When Pnma Ni3B(011) on I4/mcm Ba3SiO5(112) is calculated with r2SCAN+rVV10, the shortest nearest-neighbour distance across the interface is 1.86 angstrom and the potential step due to the interface dipole is 2.92 eV.
When the F-43m BeTe(100)/I-42d MgGeP2(001) interface, coincidence cell 2 is calculated with r2SCAN+rVV10, the smallest atom-to-atom distance between the two slabs is 2.17 angstrom.
When the R-3m Y2C(0001)/R3c BaB2O4(11-20) interface is calculated with r2SCAN+rVV10, the shortest nearest-neighbour distance across the interface is 2.34 angstrom and the potential step due to the interface dipole is 3.91 eV.
We ran r2SCAN+rVV10 on the P6/mmm VB2(10-12)/Fm-3m PbSe(100) interface and found that its shortest nearest-neighbour distance across the interface is 2.54 angstrom.
When I4/mcm Ta2Ni(110) on R-3m Sb2Te3(0001) is calculated with r2SCAN+rVV10, the shortest nearest-neighbour distance across the interface is 2.76 angstrom and the potential step due to the interface dipole is -1.05 eV.
When the P42/nmc HfO2(100)/P42/mnm FeGa3(101) interface is calculated with r2SCAN+rVV10, the shortest nearest-neighbour distance across the interface is 1.84 angstrom and the potential step due to the interface dipole is -1.73 eV.
When P42/mnm CrO2(110) on Pn-3m SiC2N4(100) is calculated with r2SCAN+rVV10, the shortest nearest-neighbour distance across the interface is 1.63 angstrom and the potential step due to the interface dipole is -1.67 eV.
We ran r2SCAN+rVV10 on the Fm-3m Cu(110)/R3m BaTiO3(11-20) interface and found that its shortest nearest-neighbour distance across the interface is 1.94 angstrom and its potential step due to the interface dipole is 0.98 eV.
We ran r2SCAN+rVV10 on the Fm-3m Pd(111)/Fd-3m Lu2Sn2O7(110) interface and found that its shortest nearest-neighbour distance across the interface is 2.08 angstrom and its potential step due to the interface dipole is 0.81 eV.
When Fm-3m Pb(111) on Fm-3m GeTe(100) is calculated with r2SCAN+rVV10, the shortest nearest-neighbour distance across the interface is 3.14 angstrom and the potential step due to the interface dipole is -0.452 eV.
We ran r2SCAN+rVV10 on Pm-3m YbPd(110) on I41md NbP(001) and found that its shortest nearest-neighbour distance across the interface is 2.64 angstrom.
We ran r2SCAN+rVV10 on the P63/mmc Ti(10-10)/P212121 Rb2S5(001) interface and found that its shortest nearest-neighbour distance across the interface is 2.27 angstrom and its potential step due to the interface dipole is 0.38 eV.
When the P63/mmc Os(10-11)/R3m KBrO3(11-20) interface is calculated with r2SCAN+rVV10, the shortest nearest-neighbour distance across the interface is 1.73 angstrom and the potential step due to the interface dipole is 0.84 eV.
We ran r2SCAN+rVV10 on the Fm-3m Ag(100)/Pnnm OsP2(101) interface and found that its shortest nearest-neighbour distance across the interface is 2.51 angstrom and its potential step due to the interface dipole is -0.895 eV.
When the I4/mmm MoSi2(001)/F-43m BeTe(100) interface, coincidence cell 2 is calculated with r2SCAN+rVV10, the shortest nearest-neighbour distance across the interface is 2.21 angstrom and the potential step due to the interface dipole is 0.0829 eV.
When the P63/mmc Er(10-11)/P-4m2 CdZnTe2(112) [zincblende (110)] interface is calculated with r2SCAN+rVV10, the shortest nearest-neighbour distance across the interface is 2.96 angstrom and the potential step due to the interface dipole is -0.937 eV.
When P63/mmc Zr2InN(0001) on Fm-3m MgS(100) is calculated with r2SCAN+rVV10, the shortest nearest-neighbour distance across the interface is 2.70 angstrom and the potential step due to the interface dipole is 2.35 eV.
When the I4/mmm TiGa3(112)/C2/c BiO2(100) interface is calculated with r2SCAN+rVV10, the shortest nearest-neighbour distance across the interface is 1.66 angstrom and the potential step due to the interface dipole is -1.43 eV.
When the Fm-3m ErAs(100)/I4/mmm Bi2O2Se(103) interface is calculated with r2SCAN+rVV10, the shortest nearest-neighbour distance across the interface is 2.18 angstrom.
When the Pm-3m BaMoO3(100)/Fm-3m Li3Sb(100) interface, coincidence cell 2 is calculated with r2SCAN+rVV10, the shortest nearest-neighbour distance across the interface is 1.87 angstrom and the potential step due to the interface dipole is 0.929 eV.
We ran r2SCAN+rVV10 on the Fm-3m TaC(100)/Pnma SrIn2O4(001) interface and found that its shortest nearest-neighbour distance across the interface is 2.06 angstrom and its potential step due to the interface dipole is 0.55 eV.
When the I41/amd WB(001)/P213 RuSi(100) interface is calculated with r2SCAN+rVV10, the shortest nearest-neighbour distance across the interface is 2.12 angstrom and the potential step due to the interface dipole is 0.03 eV.
When the P3221 SiO2(01-11)/P21/c La2SiO5(100) interface, coincidence cell 3 is calculated with r2SCAN+rVV10, the shortest nearest-neighbour distance across the interface is 1.62 angstrom.
We ran r2SCAN+rVV10 on Pm-3m RuAl(110) on P21/m TiS3(001) and found that its shortest nearest-neighbour distance across the interface is 2.25 angstrom and its potential step due to the interface dipole is -0.08 eV.